Task: estimate the DFT (r2SCAN) result for tetragonal HfV6Rh in P4/nmm, no. 129.
Answer: largest atomic moment 1.23 μB, magnetisation 0.00 T, size of the spin polarisation at Fermi level 0.00 % and lead of parallel spins over the best other order -13 meV per magnetic atom

Q: What does DFT (r2SCAN) give for monoclinic CoV2Se4 in C2/m, no. 12 (remark: the magnetic order is undecided)?
A: The largest atomic moment is 2.27 μB, the magnetisation is 0.00 T and the lead of parallel spins over the best other order is -11.4 meV per magnetic atom.

Q: What does r2SCAN+rVV10 give for tetragonal Ba9Bi4H in I4/m, no. 87 (remark: the magnetic order is undecided)?
A: The largest atomic moment is 0.11 μB, the magnetisation is 0.02 T and the size of the spin polarisation at Fermi level is 61 %.

Q: What does r2SCAN+U give for monoclinic SrAcFe3O7 in P2_1, no. 4?
A: The largest atomic moment is 3.72 μB, the magnetisation is 0.00 T and the lead of parallel spins over the best other order is -164 meV per magnetic atom.

Q: What does r2SCAN+rVV10 give for monoclinic NbCo3P2 in Pm, no. 6?
A: The largest atomic moment is 1.42 μB, the magnetisation is 0.29 T, the size of the spin polarisation at Fermi level is 70 % and the lead of parallel spins over the best other order is 5 meV per magnetic atom.

Q: What does DFT (r2SCAN) give for tetragonal V2CrNi in P4_2/mmc, no. 131?
A: The largest atomic moment is 2.30 μB, the magnetisation is 0.00 T, the size of the spin polarisation at Fermi level is 0.00 % and the lead of parallel spins over the best other order is -257 meV per magnetic atom.

Task: estimate the DFT (r2SCAN) result for triclinic La8ScTi3Ru4O24 in P-1, no. 2.
Answer: largest atomic moment 0.32 μB, magnetisation 0.02 T, size of the spin polarisation at Fermi level 93 % and lead of parallel spins over the best other order 9 meV per magnetic atom

Q: What does DFT (r2SCAN) give for hexagonal MnRu4AlB2 in P-6m2, no. 187?
A: The largest atomic moment is 3.69 μB, the magnetisation is 0.00 T, the size of the spin polarisation at Fermi level is 0.00 % and the lead of parallel spins over the best other order is -144 meV per magnetic atom.

Q: What does DFT (r2SCAN) give for hexagonal Sm3MnAlS7 in P6_3, no. 173 (remark: 4f moments left out)?
A: The largest atomic moment is 4.20 μB, the magnetisation is 0.00 T and the lead of parallel spins over the best other order is -92 meV per magnetic atom.

Q: What does DFT (r2SCAN) give for tetragonal Mg2VO3 in I4/mmm, no. 139?
A: The largest atomic moment is 2.12 μB, the magnetisation is 0.00 T and the lead of parallel spins over the best other order is -255 meV per magnetic atom.

Task: estimate the r2SCAN+U result for orthorhombic perovskite SmFeO3 (remark: 4f moments left out).
Answer: largest atomic moment 3.93 μB, magnetisation 0.00 T and lead of parallel spins over the best other order -218 meV per magnetic atom
When it is measured, the saturation magnetisation is 0.00839 T (orthorhombically distorted perovskite).

Q: What does r2SCAN+U give for rhombohedral Fe2GaCrO6 in R3, no. 146?
A: The largest atomic moment is 3.94 μB, the magnetisation is 0.35 T and the lead of parallel spins over the best other order is -146 meV per magnetic atom.